crystal  symmetry  case  theory  remark  result
ordered SrAgP0.5Sb0.5  No. 187  at 1.5 GPa  N12  -  DOS within ~0.2 eV of E_F 0.052 states/eV per atom
InPd2Pt2  No. 71  -  r²SCAN  -  DOS within ~0.2 eV of E_F 0.750 states/eV per atom
CMgY3  No. 221  +3% [110] uniaxial strain, lateral dimensions fixed  PBEsol  -  DOS within ~0.2 eV of E_F 1.376 states/eV per atom; strain energy per atom 7.438 meV/atom; uniaxial tensile stress (negative in compression) 3.342 GPa
Ru2ZnP  P4/mmm  -  vdW-DF2  -  DOS within ~0.2 eV of E_F 0.812 states/eV per atom; average Fermi velocity 3.300 10⁵ m/s
Cu2RuW  No. 40  -  HSE03+SOC  doubtful  DOS within ~0.2 eV of E_F 0.531 states/eV per atom
PtWZr6  No. 139  -2.4% [110] uniaxial strain, lateral dimensions fixed  PBEsol  -  DOS within ~0.2 eV of E_F 1.042 states/eV per atom; strain energy per atom 7.662 meV/atom; uniaxial tensile stress (negative in compression) -5.322 GPa
infinite-layer SrCuO2  P4/mmm  at 8 GPa  OFR2  -  DOS within ~0.2 eV of E_F 0.170 states/eV per atom; average Fermi velocity 6.965 10⁵ m/s
AsN2STi4  No. 187  -  BEEF-vdW  -  DOS within ~0.2 eV of E_F 0.369 states/eV per atom
As4Te3  R-3m  -  r²SCAN  -  DOS within ~0.2 eV of E_F 0.068 states/eV per atom
O2SSbZr4  No. 187  +2.25% shear deformation between [0001] and [1-100]  PBEsol  -  DOS within ~0.2 eV of E_F 0.485 states/eV per atom; strain energy per atom 2.135 meV/atom; shear stress component 1.947 GPa
Au2CaSi2  No. 139  -  OFR2  -  DOS within ~0.2 eV of E_F 0.276 states/eV per atom
AgSc6Te2  No. 189  (10-10)-oriented surface, d_slab = 20.2 Å  HSE06  -  DOS within ~0.2 eV of E_F 0.744 states/eV per atom
Ag3Cu  No. 139  -  MGGAC  -  DOS within ~0.2 eV of E_F 0.271 states/eV per atom; average Fermi velocity 12.88 10⁵ m/s
AuCaGaIn  No. 12  (110)-oriented surface, d_slab = 8.2 Å  r2SCAN+D4  doubtful  DOS within ~0.2 eV of E_F 0.417 states/eV per atom
AuGaSrZn2  No. 107  -  r2SCAN+rVV10+SOC  -  DOS within ~0.2 eV of E_F 0.455 states/eV per atom
YPd2Ge2  I4/mmm  +1% uniaxial strain along [100]  HSE06  -  DOS within ~0.2 eV of E_F 0.360 states/eV per atom; strain energy per atom 0.648 meV/atom; uniaxial tensile stress (negative in compression) 1.323 GPa